Sn6AgNi in R-3; r2SCAN; distance to the convex hull: 153 meV atom⁻¹; E_coh: 3.29 eV per atom; electronic DOS g(E_F): 0.41 per eV per atom; unrenormalised electronic heat capacity coefficient: 7.76 mJ/(mol K²); ρ: 7.54 g/cc; SOC-corrected formation energy: 0.103 eV per atom
AlGa4Cu3V12N4 in R3; r²SCAN, harmonic, at constant volume; molar heat capacity at constant volume at 298 K (harmonic, r²SCAN): 497 J/(mol K)
rhombohedral phosphorus (P); PBEsol; softest optical mode frequency at q = 0 (negative if unstable): 253.6 cm⁻¹; directionally averaged linear coefficient of thermal expansion (CTE) at 300 K: 11.98 10⁻⁶/K; Grüneisen coefficient at a temperature of 300 K: 0.909; molar heat capacity at constant pressure and 300 K: 22.12 J/(mol K); entropy at 298.15 K: 22.66 J/(mol K); vs measured: P (phase not stated): standard entropy = 41.09 J/(mol K) (298 K, crystalline reference form); P (white (P4), I-43m): linear thermal expansion coefficient = 124.5 10⁻⁶/K; P (white, I-43m): Grüneisen parameter = 1.28 (293 K, from expansion), heat capacity = 23.4 J/(mol K) (273 K)
PdPt3 in I4/mmm, on the lattice of PdCu3; PBEsol+DMFT; electronic specific-heat coefficient γ: 12.608 mJ/(mol K²)
CsHg2N2O6 in P-1; r2SCAN; distance to the convex hull: 76 meV atom⁻¹; E_coh: 3.18 eV per atom; electronic DOS g(E_F): 0.04 per eV per atom; unrenormalised electronic heat capacity coefficient: 1.0 mJ/(mol K²); ρ: 4.87 g/cc; SOC-corrected formation energy: -0.603 eV per atom
Ag2K2Te3 in Cmcm; r²SCAN+rVV10; distance to the convex hull: 45 meV atom⁻¹; E_coh: 2.85 eV per atom; electronic DOS g(E_F): 0.08 per eV per atom; unrenormalised electronic heat capacity coefficient: 1.26 mJ/(mol K²); ρ: 5.21 g/cc; SOC-corrected formation energy: -0.603 eV per atom
(100) AuRh2La2 surface in P4/mbm, 3.7 Å thick; PBEsol+DMFT; electronic specific-heat coefficient γ: 7.325 mJ/(mol K²)
SnAlLa in P-6m2; r2SCAN; distance to the convex hull: 11 meV atom⁻¹; E_coh: 4.27 eV per atom; electronic DOS g(E_F): 0.17 per eV per atom; unrenormalised electronic heat capacity coefficient: 1.23 mJ/(mol K²); ρ: 5.87 g/cc; SOC-corrected formation energy: -0.678 eV per atom
SnCo2Sc3 in P4/mmm; PBEsol+DMFT; electronic specific-heat coefficient γ: 13.314 mJ/(mol K²)
AlZn4Ag5 in P4/mmm; r2SCAN; distance to the convex hull: 26 meV atom⁻¹; E_coh: 2.41 eV per atom; electronic DOS g(E_F): 0.22 per eV per atom; unrenormalised electronic heat capacity coefficient: 5.3 mJ/(mol K²); ρ: 8.81 g/cc
VHf3C3N in Cm, using the Ti3VC3N cell parameters; PBEsol+DMFT; electronic specific-heat coefficient γ: 4.176 mJ/(mol K²)
MgAl2GeN4 in I-42m; PET-OMAD-S (machine-learned potential); softest optical mode frequency at q = 0 (negative if unstable): 275.3 cm⁻¹; directionally averaged linear coefficient of thermal expansion (CTE) at 300 K: 3.631 10⁻⁶/K; Grüneisen coefficient at a temperature of 300 K: 0.779; molar heat capacity at constant pressure and 300 K: 131.28 J/(mol K); entropy at 298.15 K: 100.80 J/(mol K)
Zr2MoHfSi4 in Pmmm; PBEsol+DMFT; electronic specific-heat coefficient γ: 11.312 mJ/(mol K²)
P2S7 in P-1; r²SCAN+rVV10; constant-volume heat capacity at 50 K: 51.3 J/(mol K); constant-volume heat capacity at 100 K: 100.8 J/(mol K); constant-volume heat capacity at 200 K: 159.3 J/(mol K); constant-volume heat capacity at 298 K: 186.3 J/(mol K); constant-volume heat capacity at 600 K: 213.3 J/(mol K); constant-volume heat capacity at 1000 K: 220.5 J/(mol K)
RhBa4I2Cl in P2/m; r²SCAN+rVV10; distance to the convex hull: 32 meV atom⁻¹; E_coh: 3.82 eV per atom; electronic DOS g(E_F): 0.62 per eV per atom; unrenormalised electronic heat capacity coefficient: 11.76 mJ/(mol K²); ρ: 5.11 g/cc; SOC-corrected formation energy: -1.441 eV per atom
BiCaSr2N in P4/mmm; r²SCAN+rVV10; S_vib at 50 K: 28.0 J/(mol K); S_vib at 100 K: 74.0 J/(mol K); S_vib at 200 K: 141.5 J/(mol K); S_vib at 298 K: 186.5 J/(mol K); S_vib at 600 K: 271.0 J/(mol K); S_vib at 1000 K: 334.0 J/(mol K)
NbTa2TiC4 in P4mm; PBEsol+DMFT; electronic specific-heat coefficient γ: 6.856 mJ/(mol K²)
alpha-zirconium (Zr) in P6_3/mmc; r2SCAN; isobaric heat capacity at 300 K: 24.8 J/(mol K); specific heat (300 K): 0.272 J g⁻¹ K⁻¹; C_el: 0.6 J/(mol K); vs measured: heat capacity = 25.2 J/(mol K) (273 to 373 K)
CuCaBaSi3 in Fmmm; r2SCAN; distance to the convex hull: 49 meV atom⁻¹; E_coh: 4.15 eV per atom; electronic DOS g(E_F): 0.17 per eV per atom; unrenormalised electronic heat capacity coefficient: 2.34 mJ/(mol K²); ρ: 3.92 g/cc
(110) AgCoY2 surface in P4/mmm, 7.1 Å thick; PBEsol+DMFT; electronic specific-heat coefficient γ: 8.836 mJ/(mol K²)
InSb4Te7 in P-3m1; r²SCAN+rVV10, harmonic; highest frequency in the r²SCAN phonon dispersion: 172 cm⁻¹; vibrational contribution to the entropy at 298 K using the r²SCAN functional: 584 J/(mol K); frequency of the most unstable phonon mode from r2SCAN (negative, or 0 if all modes are stable): 0 cm⁻¹; RMS displacement of Te along one axis at 0 K (r2SCAN): 0.0415 Å; Te phonon band center from r2SCAN: 88 cm⁻¹; tellurium mean force constant ⟨F⟩ calculated with r2SCAN: 63 N/m
Na5WO6 in C2/m; r2SCAN; distance to the convex hull: 66 meV atom⁻¹; E_coh: 4.48 eV per atom; electronic DOS g(E_F): 0.38 per eV per atom; unrenormalised electronic heat capacity coefficient: 10.8 mJ/(mol K²); ρ: 4.51 g/cc; SOC-corrected formation energy: -1.942 eV per atom
Ga2PdZr in P4/mmm; r2SCAN; distance to the convex hull: 99 meV atom⁻¹; E_coh: 4.50 eV per atom; electronic DOS g(E_F): 0.46 per eV per atom; unrenormalised electronic heat capacity coefficient: 4.32 mJ/(mol K²); ρ: 8.36 g/cc
Al2O3 in P-3m1; r²SCAN, quasi-harmonic to first order, at constant pressure, with the electrons' part, if any; constant-pressure heat capacity C_p at 300 K computed with the r2SCAN functional: 80.0 J/(mol K); vs measured: Al2O3 (phase not stated): heat capacity = 81 J/(mol K) (291 K)